DFT (PBEsol) predicts that ordered CaPbTe$_{1.5}$S$_{0.5}$ [I4/mmm, no. 139] has an electron effective mass of 0.13 m_e.
r2SCAN+U gives La$_{2}$CuPdO$_{6}$ [P2$_{1}$/c, no. 14] a lanthanum 5d occupation number per atom of 1.1, an occupied La 5d band center relative to the valence band maximum of -2.82 eV, a lanthanum 4f occupation number per atom of 0.2, an occupied La 4f band center relative to the valence band maximum of -1.92 eV, a copper 3d occupation number per atom of 9.1 and an occupied Cu 3d band center relative to the valence band maximum of -3.59 eV.
PBEsol+DMFT predicts that Sc$_{2}$NiAl$_{3}$ [R$\bar{3}$m, no. 166] has a maximum PM-phase persistent d-shell moment of 0.062 Bohr magnetons, an instantaneous d-shell moment (maximum over sites) of 0.994 Bohr magnetons and a quasiparticle mass enhancement of 1.056.
hybrid DFT (HSE06) predicts that KLaVWO$_{6}$ [R$\bar{3}$, no. 148] has a magnetic moment of 0.0 Bohr magnetons per atom.